Computed values

Calculations on Cs4HfO4 (C2/m) with TPSS (remark: doubtful: it includes the strain energy of another functional's geometry) yield an enthalpy of formation of -1.7 eV atom⁻¹.
With PBE0, we obtain for CsGeS3 (P-1) (on the lattice of CsSnS3) a calculated minimum direct band gap of 3.289 eV.
Calculations on Sc7As3 (P63mc) with DFT-r2SCAN yield a net magnetization of 0.1 μB per atom.
Calculations on Ca3Pt3Ge (C2/m) with DFT-r2SCAN yield a N(E_F) including spin-orbit coupling of 0.42 per eV per atom.